Simulation summary

r2SCAN meta-GGA predicts that orthorhombic YNiAl₄ in No. 51 has a reflectance (450 nm) of 58 %, a reflectance (550 nm) of 61 %, a reflectance (633 nm) of 62 % and a reflectance (650 nm) of 62 %.